According to VASP (HSE06 on PBE+U geometries), Ca–P in 8 nm of Al2Ga19In15N36 has a defect level (VBM = 0) of 0.8508 eV, a barrier to non-radiative electron capture of 0.269 eV, a common logarithm of the Shockley–Read–Hall recombination lifetime of -6.30 s and a log₁₀ of the internal quantum efficiency at a current density of 10 A/cm² of 1.87 %.

At the VASP (HSE06 on PBE+U geometries) level, the Li–O defect in a layer of Ga28In8N36 of thickness 4 nm shows a defect level (VBM = 0) of 0.7853 eV, a common logarithm of the Shockley–Read–Hall recombination lifetime of -5.94 s and a log₁₀ of the internal quantum efficiency at a current density of 10 A/cm² of 1.89 %.

At the VASP (PBE+U) level, the C point defect in the Al30Ga6N36 host shows a defect level (VBM = 0) of 1.578 eV, a hole capture barrier of 0.647 eV and a radiative capture coefficient for electrons of 0.442 10⁻¹³ cm³/s.

According to VASP (PBE+U), the Sb–Zn complex in GaN has a defect level (VBM = 0) of 1.545 eV, a temperature of the DLTS peak of 1330 K and a radiative capture coefficient for electrons of 0.294 10⁻¹³ cm³/s.

At the VASP (HSE06 on PBE+U geometries) level, Ca in 1000 nm of Ga19In17N36, doped to 7e16 cm⁻³ shows a defect level (VBM = 0) of 0.5124 eV, an open-circuit voltage of 1.28 V and a dark current density (log10) of -20.8 A/cm².

At the VASP (PBE+U) level, the Na–O pair in the 400 nm Ga15In21N36 layer doped at 1×10¹⁷ cm⁻³ shows a defect level (VBM = 0) of 0.8895 eV, a common logarithm of the Shockley–Read–Hall recombination lifetime of -9.04 s, an open-circuit voltage of 0.925 V and a dark current density (log10) of -10.6 A/cm².

According to HSE06 with charge correction, with the valence edge from PBE+U shifted to HSE06, the Ca–P defect in a layer of Al2Ga18In16N36 of thickness 8 nm has a defect level (VBM = 0) of 0.8423 eV.

According to VASP (PBE+U), Be in a 25 nm thick Ga22In14N36 layer has a defect level (VBM = 0) of 0.7638 eV, a common logarithm of the Shockley–Read–Hall recombination lifetime of -8.42 s and a log₁₀ of the internal quantum efficiency at a current density of 10 A/cm² of -1.59 %.

At the VASP (PBE+U) level, the Ba–O defect in a layer of Ga21In15N36 of thickness 10 nm shows a defect level (VBM = 0) of 0.5556 eV.

At the VASP (HSE06 on PBE+U geometries) level, Ca in a 10 nm thick Ga18In18N36 layer shows a defect level (VBM = 0) of 0.5262 eV, a barrier to non-radiative electron capture of 0.221 eV, a common logarithm of the Shockley–Read–Hall recombination lifetime of -6.94 s and a log₁₀ of the internal quantum efficiency at a current density of 10 A/cm² of 1.68 %.

According to VASP (PBE+U), the Na–S complex in GaN has a defect level (VBM = 0) of 1.308 eV, a hole capture barrier of 0.530 eV, a base-10 logarithm of the hole capture coefficient of -9.96 cm³/s and a PL emission energy of 1.57 eV.

According to VASP (PBE+U), the Ca point defect in the Al18Ga18N36 host has a defect level (VBM = 0) of 1.005 eV, a hole capture barrier of 0.128 eV, a base-10 logarithm of the hole capture coefficient of -6.78 cm³/s and a temperature of the DLTS peak of 457 K.

At the HSE06 with charge correction, and PBE+U band edges corrected to HSE06 level, the Ca point defect in the Al4Ga26In6N36 host shows a defect level (VBM = 0) of 0.6154 eV and a PL emission energy of 1.61 eV.

According to VASP (PBE+U), the Sr point defect in the GaN host has a defect level (VBM = 0) of 0.9905 eV, a base-10 logarithm of the hole capture coefficient of -7.11 cm³/s, a temperature of the DLTS peak of 452 K and a PL emission energy of 1.82 eV.

According to VASP (PBE), C in 400 nm of Ga15In21N36, doped to 1e17 cm⁻³ has a defect level (VBM = 0) of 0.3435 eV, a common logarithm of the Shockley–Read–Hall recombination lifetime of -5.65 s and a solar energy conversion efficiency of 20.2 %.

At the VASP (PBE+U) level, Ca in a 10 nm thick Ga26In10N36 layer shows a defect level (VBM = 0) of 0.5207 eV, a common logarithm of the Shockley–Read–Hall recombination lifetime of -3.90 s and a log₁₀ of the internal quantum efficiency at a current density of 10 A/cm² of 1.93 %.

At the VASP (PBE+U) level, the Ba–O complex in GaN shows a defect level (VBM = 0) of 0.7840 eV, a hole capture barrier of 0.0689 eV, a base-10 logarithm of the hole capture coefficient of -7.29 cm³/s and a PL emission energy of 2.05 eV.

At the VASP (HSE06 on PBE+U geometries) level, the Sr point defect in the Al10Ga26N36 host shows a defect level (VBM = 0) of 1.237 eV, a hole capture barrier of 0.266 eV, a base-10 logarithm of the hole capture coefficient of -8.23 cm³/s and a temperature of the DLTS peak of 571 K.

According to VASP (PBE+U), the C–Si complex in Al18Ga18N36 has a defect level (VBM = 0) of 0.5826 eV, a hole capture barrier of 0.00832 eV, a temperature of the DLTS peak of 282 K and a radiative capture coefficient for electrons of 2.55 10⁻¹³ cm³/s.

According to VASP (PBE+U), Sr in a 20 nm thick Ga17In19N36 layer has a defect level (VBM = 0) of 0.7611 eV, a barrier to non-radiative electron capture of 0.0756 eV, a common logarithm of the Shockley–Read–Hall recombination lifetime of -9.19 s and a log₁₀ of the internal quantum efficiency at a current density of 10 A/cm² of -2.33 %.

At the VASP (PBE+U) level, the Li–O complex in GaN shows a defect level (VBM = 0) of 0.8984 eV, a temperature of the DLTS peak of 369 K, a PL emission energy of 1.83 eV and a radiative capture coefficient for electrons of 0.190 10⁻¹³ cm³/s.

At the VASP (HSE06 on PBE+U geometries) level, Ga20In16N36:Sr (thickness 1000 nm, background doping 7e16 cm⁻³) shows a defect level (VBM = 0) of 0.7863 eV, an open-circuit voltage of 1.26 V and a dark current density (log10) of -15.9 A/cm².

According to VASP (PBE), the Cd point defect in the Al18Ga12In6N36 host has a defect level (VBM = 0) of 0.3968 eV, a base-10 logarithm of the hole capture coefficient of -7.08 cm³/s, a temperature of the DLTS peak of 205 K and a PL emission energy of 2.94 eV.

At the VASP (HSE06 on PBE+U geometries) level, the calcium impurity in a 800-nanometer Ga21In15N36 film doped to a level of 4 × 10¹⁷ per cubic centimeter shows a defect level (VBM = 0) of 0.4753 eV, a common logarithm of the Shockley–Read–Hall recombination lifetime of -5.83 s and an open-circuit voltage of 1.49 V.

At the HSE06 with charge correction, with the valence edge from PBE+U shifted to HSE06 level, the Be–O defect in a layer of Ga17In19N36 of thickness 10 nm shows a defect level (VBM = 0) of 0.1658 eV.

According to HSE06 with charge correction, and PBE+U band edges corrected to HSE06, the As point defect in the Al12Ga24N36 host has a defect level (VBM = 0) of 0.7891 eV.

According to VASP (PBE+U), the Sr–O complex in Al5Ga31N36 has a defect level (VBM = 0) of 0.6023 eV, a base-10 logarithm of the hole capture coefficient of -6.60 cm³/s, a temperature of the DLTS peak of 280 K and a PL emission energy of 2.46 eV.

According to VASP (PBE+U), Li–O in 10 nm of Al4Ga14In18N36 has a defect level (VBM = 0) of 0.7538 eV, a barrier to non-radiative electron capture of 0.0959 eV and a common logarithm of the Shockley–Read–Hall recombination lifetime of -8.61 s.